* In$_2$ZrCl$_6$ (C2/m, monoclinic), (001) surface, 5.7 Å thick: r²SCAN surface ionisation energy 6.83 eV
* CaLa$_2$Au$_3$ (Cmmm, orthorhombic): r²SCAN 3d-projected local density of states at the Fermi level per eV per calcium atom 0.47, 5d-projected local density of states at the Fermi level per eV per lanthanum atom 0.99, 4f-projected local density of states at the Fermi level per eV per lanthanum atom 0.14, 5d-projected local density of states at the Fermi level per eV per gold atom 0.091
* ZnNiCr$_4$O$_8$ (Cm, monoclinic): r²SCAN+U mean Bader charge on zinc atoms 1.34 e, mean Bader charge on nickel atoms 1.34 e, mean Bader charge on chromium atoms 1.85 e, mean Bader charge on oxygen atoms -1.26 e
* Ca$_6$Zn$_5$Al (Cmmm, orthorhombic): r²SCAN R at λ = 450 nm 60 %, R at λ = 550 nm 56 %, R at λ = 633 nm 45 %, R at λ = 650 nm 45 %
* LiV$_4$Ru$_5$ (P4/mmm, tetragonal): r²SCAN N(E$_F$) 0.64 per eV per atom
* FeIrZn (Cmcm, orthorhombic): r²SCAN with spin–orbit coupling Fe orbital magnetic moment (spin quantization axis along c) 0.076 Bohr magnetons
* NiSi$_2$ (111)–1L ZrS$_3$ interface: r²SCAN+rVV10 work of adhesion W$_{adh}$ for rigid separation 0.360 J/m^2, equilibrium interlayer distance d$_{eq}$ 3.06 Å, work function Φ of the contact 4.65 eV, vacuum-level shift ΔE$_{vac}$ upon sheet adsorption 0.115 eV
* ordered Cd$_{0.75}$Zn$_{0.25}$Se$_{0.75}$Te$_{0.25}$ (Cm, monoclinic), uniaxially strained by -1.5% along [100]: HSE06 lowest q = 0 optical phonon frequency ν$_{opt}$ (minus sign if imaginary) 32.49 cm-1
* MnSnS$_3$ (Pnma, orthorhombic), at T = 300 K: r²SCAN+rVV10 (remark: metallic, and in good metals electrons carry most of the heat; the lattice part leaves out scattering by electrons, so may be too high) lattice thermal conductivity 1.8 W/(m K), lattice thermal conductivity κ$_l$ in the absence of isotopic disorder 1.9 W/(m K), phonon thermal conductivity for a grain size of 100 nm 1.6 W/(m K), lattice thermal diffusivity α$_L$ 0.98 mm²/s, C$_V$ per unit volume 1.89 MJ/(m³ K), mode-heat-capacity-weighted average anharmonic linewidth as a percentage of frequency 3.0
* Y$_2$Al$_3$Si$_4$ (Cmce, orthorhombic): r²SCAN avg. Im ε$_{inter}$ for λ from 800 to 2500 nm 48
* MgAu$_2$F$_8$ (C2/m, monoclinic), -4.5% biaxial strain parallel to (001), zero out-of-plane strain: HSE06+D3(BJ) lowest q = 0 optical phonon frequency ν$_{opt}$ (minus sign if imaginary) -33.27 cm-1
* Y2Ni2Ga (Immm), -0.75% biaxial strain in the (001) plane: PBEsol lowest q = 0 optical phonon frequency ν$_{opt}$ (minus sign if imaginary) 127.6 cm-1